Formula & Functional & Remark & Result \\
\hline
cubic trinickel silicide (100)/tetragonal Cr$_5$B$_3$(001) & r2SCAN+rVV10 & - & work of separation 6.58 J/m^2; minimum interfacial distance 2.05 Å; work function difference (Ni$_3$Si minus Cr$_5$B$_3$) 0.140 eV \\
tetragonal Zr$_3$Te(110)/tetragonal tin monoxide (001) & r2SCAN+rVV10 & this method failed a lab check: work of separation & work of separation 1.95 J/m^2 \\
P4/nmm CaHCl(001) on P21/m PbTi3O7(001) & r2SCAN+rVV10 & - & work of separation 0.382 J/m^2; minimum interfacial distance 2.29 Å; interfacial dipole energy 1.56 eV \\
rhombohedral calcium stannate (10$\bar{1}$4)/orthorhombic barium titanate (010) & r2SCAN+rVV10 & - & work of separation 1.67 J/m^2; minimum interfacial distance 2.00 Å; interfacial dipole energy 0.207 eV \\
cubic SrHg(100)/tetragonal InPS$_4$(100) & r2SCAN+rVV10 & this method failed a lab check: work of separation & work of separation 2.02 J/m^2 \\
Os(0001) on TiO2-ended BaTiO3(001) (cubic perovskite structure) & r2SCAN+rVV10 & this method failed a lab check: a work of adhesion's change between two substrates & work of separation 2.03 J/m^2; metal–substrate work of adhesion W$_a$ (not exceeding 2σ_metal) 2.03 J/m^2; Young contact angle θ$_Y$ 116 deg \\
trigonal Mg$_3$Nb$_6$O$_{11}$(11$\bar{2}$0)/rhombohedral germanium telluride (11$\bar{2}$0) & r2SCAN+rVV10 & - & work of separation 1.31 J/m^2; minimum interfacial distance 1.86 Å; interfacial dipole energy -0.69 eV \\
orthorhombic chromium monoboride (010)/hexagonal molybdenum diselenide (0001) & r2SCAN+rVV10 & this method failed a lab check: work of separation & work of separation 1.75 J/m^2 \\
hexagonal osmium(10$\bar{1}$1)/orthorhombic yttrium scandate (110) & r2SCAN+rVV10 & this method failed a lab check: work of separation & work of separation 1.85 J/m^2 \\
P63/mmc Ti(10-10) on I4/mmm Sr4P2O(001), fit 2 & r2SCAN+rVV10 & this method failed a lab check: work of separation & work of separation 1.91 J/m^2 \\
cubic silver(100)/cubic cadmium oxide (100) & r2SCAN+rVV10 & this method failed a lab check: work of separation & work of separation 1.26 J/m^2 \\
cubic ScNi$_2$(111)/cubic copper(111) & r2SCAN+rVV10 & - & work of separation 3.93 J/m^2; minimum interfacial distance 2.45 Å; work function difference (ScNi$_2$ minus Cu) -0.221 eV \\
nickel(111)–titanium monosilicide (210) interface & r2SCAN+rVV10 & this method failed its lab check & work of separation 3.93 J/m^2; metal–substrate work of adhesion W$_a$ (not exceeding 2σ_metal) 3.93 J/m^2; Young contact angle θ$_Y$ 54 deg \\
cubic LuMg(100)/tetragonal Sr$_3$Ti$_2$O$_7$(001) & r2SCAN+rVV10 & this method failed a lab check: work of separation & work of separation 1.77 J/m^2 \\
cubic TaIr$_3$(110)/rhombohedral antimony(0001) & r2SCAN+rVV10 & - & work of separation 3.25 J/m^2; minimum interfacial distance 2.68 Å; work function difference (TaIr$_3$ minus Sb) 0.409 eV \\
F-43m ZnSe(110) on I4/mmm Bi2O2Te(103) & r2SCAN+rVV10 & - & work of separation 0.53 J/m^2; minimum interfacial distance 1.97 Å; interfacial dipole energy 0.67 eV \\
cubic hafnium nitride (100)/tetragonal iridium oxide (110) & r2SCAN+rVV10 & - & work of separation 4.68 J/m^2; minimum interfacial distance 2.09 Å; work function difference (HfN minus IrO$_2$) -3.88 eV \\
tetragonal manganese dioxide (100)/tetragonal NbBO$_4$(110) & r2SCAN+rVV10 & - & work of separation 1.94 J/m^2; minimum interfacial distance 1.81 Å; interfacial dipole energy 0.30 eV \\
Fm-3m Mg2Ge(110) on P213 RuSi(110) & r2SCAN+rVV10 & - & work of separation 2.54 J/m^2; minimum interfacial distance 2.51 Å; interfacial dipole energy -1.55 eV \\
cubic TiPtGe(110)/cubic lead selenide (110) & r2SCAN+rVV10 & - & work of separation 1.92 J/m^2; minimum interfacial distance 2.60 Å \\
tetragonal titanium trialuminide (001)/cubic PrPt$_2$(100) & r2SCAN+rVV10 & - & work of separation 3.76 J/m^2; minimum interfacial distance 2.59 Å; work function difference (TiAl$_3$ minus PrPt$_2$) 0.08 eV \\
tetragonal InGaAs$_2$(100) [zincblende (110)]/cubic thorium(IV) phosphide (110) & r2SCAN+rVV10 & - & work of separation 1.30 J/m^2; minimum interfacial distance 2.30 Å; interfacial dipole energy 0.42 eV \\
orthorhombic YGe$_3$(010)/cubic neodymium antimonide (100) & r2SCAN+rVV10 & - & work of separation 1.31 J/m^2; minimum interfacial distance 3.03 Å; work function difference (YGe$_3$ minus NdSb) -1.38 eV \\
cubic PdGa(110)/tetragonal TiAlN$_2$(001) [rock salt (100)] & r2SCAN+rVV10 & - & work of separation 2.19 J/m^2; minimum interfacial distance 2.15 Å; work function difference (PdGa minus TiAlN$_2$) 2.92 eV \\
cubic bismuth germanate (110)/cubic argon(110) & r2SCAN+rVV10 & - & work of separation 0.130 J/m^2; minimum interfacial distance 3.30 Å; interfacial dipole energy 0.160 eV \\
silica(101) [P4$_1$2$_1$2]/trigonal tin disulfide (0001) & r2SCAN+rVV10 & - & work of separation 0.875 J/m^2; minimum interfacial distance 1.62 Å; interfacial dipole energy 1.86 eV \\
Pm-3m MgAu(100) on P21/m TiS3(001) & r2SCAN+rVV10 & this method failed a lab check: work of separation & work of separation 1.51 J/m^2 \\
titanium disilicide (001) [Fddd]/cubic cesium hexachloroplumbate(IV) (111) & r2SCAN+rVV10 & this method failed a lab check: work of separation & work of separation 1.77 J/m^2 \\
cubic magnesium aluminate (111)/orthorhombic calcium orthostannate (010) & r2SCAN+rVV10 & - & work of separation 2.85 J/m^2; minimum interfacial distance 1.69 Å; interfacial dipole energy -1.85 eV \\
tetragonal silver indium sulfide (103)/tetragonal copper gallium telluride (103) & r2SCAN+rVV10 & - & work of separation 1.46 J/m^2; minimum distance across the interface 2.28 Å; dipole at the interface 0.77 eV \\
cubic zinc selenide (110)/tetragonal zinc silicon arsenide (110) & r2SCAN+rVV10 & - & work of separation 1.34 J/m^2; minimum distance across the interface 2.37 Å; dipole at the interface -0.12 eV \\
tetragonal bismuth oxyselenide (112)/orthorhombic BaPdS$_2$(010) & r2SCAN+rVV10 & - & work of separation 1.23 J/m^2; minimum interfacial distance 2.72 Å; interfacial dipole energy 0.982 eV \\